{"formula": "Mn9Fe3Co2Ge2", "sg": "Pm", "xc": "PBEsol", "remark": "doubtful; another spin order may be lower", "net magnetic moment per formula unit [μB]": 19.50}
{"formula": "Nb2PTe2", "sg": "P63/mmc", "xc": "r²SCAN+rVV10", "net magnetic moment per formula unit [μB]": 0.39}
{"formula": "Hf2Mg3O7", "sg": "P-1", "xc": "HSEsol", "net magnetic moment per formula unit [μB]": 0.00}
{"formula": "Nd2Re3B6", "sg": "C2/c", "xc": "r2SCAN", "remark": "4f moments left out", "net magnetic moment per formula unit [μB]": 0.00}
{"formula": "MoAs2Te2", "sg": "P3m1", "xc": "r2SCAN", "net magnetic moment per formula unit [μB]": 0.00}
{"formula": "WTi6O12", "sg": "R-3", "xc": "PBEsol", "remark": "doubtful: two programs disagree under PBEsol; another spin order may be lower", "net magnetic moment per formula unit [μB]": 6.00}
{"formula": "LVPF", "sg": "P-1", "xc": "r²SCAN+U", "net magnetic moment per formula unit [μB]": 2.0}
{"formula": "inverse tetragonal Heusler SnPtMn2", "xc": "r²SCAN+rVV10", "net magnetic moment per formula unit [μB]": 0.07}
{"formula": "NbCs2Cl4F2", "sg": "C2/m", "xc": "r²SCAN+rVV10", "net magnetic moment per formula unit [μB]": 0.00}
{"formula": "ScCuTe2", "sg": "P21/m", "xc": "HSE06", "net magnetic moment per formula unit [μB]": 0.00}
{"formula": "Bi3PbPd12", "sg": "Pmm2", "xc": "r2SCAN", "net magnetic moment per formula unit [μB]": 0.00}
{"formula": "PdSn3", "sg": "Cmce", "xc": "PBEsol", "net magnetic moment per formula unit [μB]": 0.00}
{"formula": "Zn3HgSe2S2", "sg": "Fmm2", "xc": "HSE06", "net magnetic moment per formula unit [μB]": 0.00}
{"formula": "alpha-Ni2P2O7", "sg": "P21/c", "xc": "r²SCAN+U", "remark": "the magnetic order is undecided", "net magnetic moment per formula unit [μB]": 1.00}
{"formula": "Cu4AgDy", "sg": "F-43m", "xc": "r2SCAN", "remark": "other calculations of this phase find no net moment", "net magnetic moment per formula unit [μB]": 4.94}
{"formula": "Cs2Lu4Ga4Hf4O21", "sg": "P3", "xc": "r²SCANh", "net magnetic moment per formula unit [μB]": 0.00}